First-principles data

## Au3Bi (Pmmn)
r²SCAN results
energy above hull: 48 meV/atom
cohesive energy: 3.10 eV/atom
states at Fermi level: 0.38 per eV per atom
unenhanced Sommerfeld coefficient: 3.60 mJ/(mol K²)
density: 15.8 g/cm³
formation energy with spin-orbit coupling: 0.093 eV/atom

## CsCl-type AlCo
r²SCAN results
vibrational entropy (50 K): 0.8 J/(mol K)
vibrational entropy (100 K): 6.8 J/(mol K)
vibrational entropy (200 K): 25.0 J/(mol K)
vibrational entropy (298 K): 40.8 J/(mol K)
vibrational entropy (600 K): 72.8 J/(mol K)
vibrational entropy (1000 K): 97.6 J/(mol K)
observed: standard entropy 54.4 J/(mol K) (cubic, 298 K)

## Rh₂Ru₃FeTi₂B₂ (P2/m, #10)
r²SCAN results
energy above hull: 16 meV/atom
cohesive energy: 6.22 eV/atom
states at Fermi level: 0.35 per eV per atom
unenhanced Sommerfeld coefficient: 8.2 mJ/(mol K²)
density: 9.11 g/cm³

## YNiGa2 (R-3m)
PBEsol+DMFT results
electronic heat capacity coefficient γ: 4.984 mJ/(mol K²)

## NiMoP₂ (P6₃/mmc, #194)
r²SCAN results
energy above hull: 0.0 meV/atom
cohesive energy: 4.89 eV/atom
states at Fermi level: 0.26 per eV per atom
unenhanced Sommerfeld coefficient: 2.40 mJ/(mol K²)
density: 6.72 g/cm³

## NbErSi (P4/nmm, #129)
r2SCAN+DMFT at 600 K with a fixed double counting results
remark: 4f levels left out
magnetic ions' share of the states at the poorer edge of the gap by DMFT, taken as 0 if there is no gap or a wide band sets it: 0.00 %
electronic heat capacity coefficient by DMFT: 9 mJ/(mol K²)

## Al₄Ag (I4/mmm, #139)
r²SCAN results
energy above hull: 26 meV/atom
cohesive energy: 3.44 eV/atom
states at Fermi level: 0.35 per eV per atom
unenhanced Sommerfeld coefficient: 4.10 mJ/(mol K²)
density: 4.43 g/cm³

## Ir₂TiB₄ (Immm, #71), at the lattice parameters of TiCo₂B₄
PBEsol+DMFT results
electronic heat capacity coefficient γ: 5.621 mJ/(mol K²)

## IrInF₆ (C2/m, #12)
r2SCAN+rVV10 results
vibrational entropy (50 K): 24.0 J/(mol K)
vibrational entropy (100 K): 65.6 J/(mol K)
vibrational entropy (200 K): 141.6 J/(mol K)
vibrational entropy (298 K): 202.4 J/(mol K)
vibrational entropy (600 K): 327.2 J/(mol K)
vibrational entropy (1000 K): 425.6 J/(mol K)

## ordered YTe₀.₅Se₀.₅ (R3m, #160)
r2SCAN+rVV10 results
energy above hull: 15 meV/atom
cohesive energy: 5.31 eV/atom
states at Fermi level: 0.10 per eV per atom
unenhanced Sommerfeld coefficient: 0.46 mJ/(mol K²)
density: 6.08 g/cm³
formation energy with spin-orbit coupling: -1.830 eV/atom

## SnIn₁₂Mg₆ (R3̄m, #166)
r²SCAN results
energy above hull: 96 meV/atom
cohesive energy: 2.24 eV/atom
states at Fermi level: 0.45 per eV per atom
unenhanced Sommerfeld coefficient: 19.9 mJ/(mol K²)
density: 5.65 g/cm³
formation energy with spin-orbit coupling: -0.017 eV/atom

## CuPt₇Ca₂P₃ (I4̄m2, #119)
r²SCAN results
energy above hull: 7 meV/atom
cohesive energy: 5.31 eV/atom
states at Fermi level: 0.31 per eV per atom
unenhanced Sommerfeld coefficient: 9.4 mJ/(mol K²)
density: 12.35 g/cm³
formation energy with spin-orbit coupling: -0.821 eV/atom